When cubic zirconium oxide (Fm3̄m, #225) is calculated with r²SCAN+rVV10, the magnetic moment per atom is 0.0 μ_B/atom.

When Ce₂NCl₃ (Ibam, #72) is calculated with r²SCAN+U, the magnetic moment per atom is 0.0 μ_B/atom.

We ran r²SCAN on BeCo₂B (P6̄m2, #187) and found that its magnetic moment per atom is 0.4 μ_B/atom.

We ran r²SCAN on Sn5TeS4 (Cmc21) and found that its magnetic moment per atom is 0.0 μ_B/atom.

We ran r²SCAN on Ca2NbO4 (Pbam) and found that its magnetic moment per atom is 0.0 μ_B/atom.

We ran r²SCAN+rVV10 on Sn₄Ag₄Ba₃ (Immm, #71) and found that its magnetic moment per atom is 0.0 μ_B/atom.

We ran HSE on CrAsS₄ (C2/m, #12) (C2/m configuration 1 prior to optimization) and found that its magnetic moment per atom is 0.5 μ_B/atom.

We ran HSE on CrCs₂Br₆ (Fm3̄m, #225) (uniaxial strain ∥ [110]: +1%) and found that its magnetic moment per atom is 0.2 μ_B/atom.

We ran r²SCAN on Pd7Pt6Cu19 (P4/mmm) and found that its magnetic moment per atom is 0.0 μ_B/atom.

We ran r²SCAN on FeZr₃C (Cmcm, #63) and found that its magnetic moment per atom is 0.0 μ_B/atom.

When InMoZr₂ (P4/mmm, #123) is calculated with r²SCAN, the magnetic moment per atom is 0.0 μ_B/atom.

We ran r²SCAN on Sc5Ti10N18 (C2/m) and found that its magnetic moment per atom is 0.0 μ_B/atom.